Crystal, Symmetry, Case, Functional, Result
2H-SnS2, P-3m1, -1% biaxial strain in the (0001) plane, r2SCAN+D3(BJ), volume 22.6 Å³ per atom
InB3N4, P-43m, -, PBEsol, lowest optical phonon at the zone centre (negative if imaginary) 271.3 cm⁻¹; mean lattice thermal conductivity at 300 K 15.67 W/(m K); mean lattice thermal conductivity at 300 K with a single isotope of each element 15.81 W/(m K)